DFT results

Task: estimate the HSE result for the (110) ZnBeSe2 surface [Pna21, #33] (terminated by ZnSe over ZnSe, from the bulk band edges).
Answer: surface electron affinity χ 2.6 eV

Task: estimate the r2SCAN+rVV10 result for the (101) surface of C14H8N2O6U [P-1] (ending in half a plane of O2H2 over 2 H, from the bulk band edges).
Answer: surface electron affinity χ 4.2 eV

Q: What does HSE give for the (010) olivine Mn2GeS4 surface (terminated by MnGeS2 over S, from the bulk band edges)?
A: The surface electron affinity χ is 3.7 eV.

Task: estimate the HSE result for the (100) Bi5Nb3O15 surface [Pnc2, #30] (terminated by a half-occupied layer of Bi over O, from the bulk band edges).
Answer: surface electron affinity χ 3.5 eV

Task: estimate the r²SCAN result for the (110) In2AlN3 surface [Cmc21, #36] (terminated by InAlN over N, from the bulk band edges).
Answer: surface electron affinity χ 4.3 eV

Q: What does HSE give for the (010) Mg(BF4)F surface [C2/c, #15] (terminated by 2 F over B, from the bulk band edges)?
A: The surface electron affinity χ is 1.7 eV.

Q: What does r²SCAN give for the (11-20) surface of InGa4AsSb4 [R3m] (8.6 Å film)?
A: The surface electron affinity χ is 3.9 eV.

Q: What does r²SCAN give for the (10-1) surface of LaNb3O9 [P21/m] (ending in 2 O over La and O, from the bulk band edges)?
A: The surface electron affinity χ is 2.9 eV.

Task: estimate the r2SCAN+U result for the (10-12) ScInW2O8 surface [P-3m1, #164] (terminated by a half-occupied layer of O over O, from the bulk band edges).
Answer: surface electron affinity χ 3.3 eV

Task: estimate the r²SCAN result for the (100) K3HSe2O8 surface [C2/c, #15] (terminated by K over 2 O, from the bulk band edges).
Answer: surface electron affinity χ 1.3 eV

Task: estimate the HSE result for the (0001) surface of CdI2-type GeI2 [P-3m1] (ending in I over Ge, from the bulk band edges).
Answer: surface electron affinity χ 3.6 eV

Q: What does r2SCAN+rVV10 give for the (110) C10H12MnN2O6 surface [C2/c, #15] (terminated by H (out of NH2) over H (out of CH), H (out of OH), C (out of C2H), C, H, H, CH (out of C2H), O (out of OH), C (out of CH), NH (out of NH2) and CO, from the bulk band edges)?
A: The surface electron affinity χ is 1.0 eV.

Task: estimate the r²SCAN result for the (111) LiAuS surface [Fddd, #70] (terminated by a half-occupied layer of Au over Li, from the bulk band edges).
Answer: surface electron affinity χ 3.4 eV

Task: estimate the r²SCAN result for the (001) Zr2Ni2GaBi surface [I-42d, #122] (terminated by 2 Ni over Zr, from the bulk band edges).
Answer: surface electron affinity χ 3.8 eV

Task: estimate the r2SCAN+rVV10 result for the (010) Y2Se3 surface [Fddd, #70] (terminated by Y2Se3 over Y2Se3, from the bulk band edges).
Answer: surface electron affinity χ 3.9 eV

Task: estimate the r²SCAN result for the (01-12) surface of Cs2NaAl3F12 [R-3m] (ending in 2 F over F, from the bulk band edges).
Answer: surface electron affinity χ 1.1 eV

Task: estimate the HSE06+D3 result for a 2D sheet of SnGeSe4 [C2/c, #15] (2-layer-thick film).
Answer: surface electron affinity χ 5.4 eV

Task: estimate the HISS+SOC result for the (100) InGa2P3 surface [C2, #5] (thickness t = 11.8 Å).
Answer: surface electron affinity χ 3.8 eV

Q: What does HSE give for the (100) HgZn2Te3 surface [I-4m2, #119] (thickness t = 8.8 Å)?
A: The surface electron affinity χ is 3.6 eV.

Q: What does HSE give for the (11-20) surface of Ag2InGaO4 [P-3m1] (ending in Ag2InGaO4 over Ag2InGaO4, from the bulk band edges)?
A: The surface electron affinity χ is 4.1 eV.

Task: estimate the HSE result for the (100) cubic Hf3N4 surface [I-43d, #220] (terminated by a half-occupied layer of Hf over 2 N, from the bulk band edges).
Answer: surface electron affinity χ 2.0 eV

Task: estimate the HSE result for the (010) Ca5Sn2As6 surface [Pbam, #55] (terminated by Ca over As, from the bulk band edges).
Answer: surface electron affinity χ 1.9 eV

Task: estimate the r²SCAN result for the (10-1) Na6Be8O11 surface [P-1, #2] (terminated by Na over Na and O, from the bulk band edges).
Answer: surface electron affinity χ -1.0 eV

Q: What does HSE give for the (11-20) In4PAsSb2 surface [P3m1, #156] (thickness t = 4.4 Å)?
A: The surface electron affinity χ is 3.4 eV.